First-principles data

We ran OFR2 on wurtzite cadmium sulfide in P63mc and found that its volume of the conventional unit cell (Z = 2) is 99.56 Å³ and its volume per atom is 24.89 Å³. When monoclinic CaZrTa2O8 in C2 is calculated with MACE-MPA-0 (machine-learned potential), the volume of the conventional unit cell is 291.0 Å³ and the number of atoms in the cell is 24. When orthorhombic KRbO2 in Imm2 is calculated with r2SCAN meta-GGA, the volume of the conventional unit cell is 165.8 Å³ and the number of formula units Z is 2. We ran MACE-MPA-0 (machine-learned potential) on monoclinic CrTiCN in Cm and found that its volume of the conventional unit cell is 70.01 Å³ and its number of atoms in the cell is 8. When rhombohedral SrLa2ZrO6 in R-3 is calculated with SevenNet-l3i5 (machine-learned potential), the volume of the conventional unit cell (hexagonal axes, Z = 3) is 496.3 Å³. We ran r2SCAN meta-GGA on hexagonal tantalum arsenide in P63/mmc and found that its volume of the conventional unit cell (Z = 2) is 69.12 Å³. When monoclinic Ga2Al3 in C2/m is calculated with DFT (PBE), the volume of the conventional unit cell is 172.3 Å³ and the number of formula units Z is 2. We ran r2SCAN meta-GGA on orthorhombic MoWN in Pmmn and found that its volume of the conventional unit cell (Z = 2) is 72.08 Å³ and its volume per atom is 12.01 Å³. We ran r2SCAN meta-GGA on Mg2ZrRh3 in P-3m1 and found that its volume of the conventional unit cell is 188.5 Å³, its number of atoms in the cell is 12 and its volume per atom is 15.71 Å³. We ran r²SCAN+rVV10 on monoclinic Zn9Se8Cl2 in Pm and found that its volume of the conventional unit cell is 437.8 Å³ and its number of atoms in the cell is 19. When trigonal HfSiC2 in P3m1 is calculated with SevenNet-0 (machine-learned potential), the volume of the conventional unit cell is 104.2 Å³, the number of atoms in the cell is 8 and the volume per atom is 13.03 Å³. We ran DFT (PBEsol) on WMoCoAl in F-43m and found that its volume of the conventional unit cell (Z = 4) is 220.1 Å³. We ran r²SCAN+rVV10 on AgSn2Se3 in C2/m and found that its volume of the conventional unit cell is 576.2 Å³, its number of atoms in the cell is 24 and its volume per atom is 24.01 Å³. We ran r2SCAN meta-GGA on rhombohedral LiTiN2 in R-3m and found that its volume of the conventional unit cell (hexagonal axes, Z = 3) is 115.1 Å³ and its volume per atom is 9.590 Å³. We ran r2SCAN meta-GGA on tetragonal Cd2GeSiP4 in I-4 and found that its volume of the conventional unit cell is 349.0 Å³ and its number of formula units Z is 2. We ran r2SCAN meta-GGA on ZrIr2 in Fd-3m and found that its volume of the conventional unit cell is 402.7 Å³ and its number of formula units Z is 8.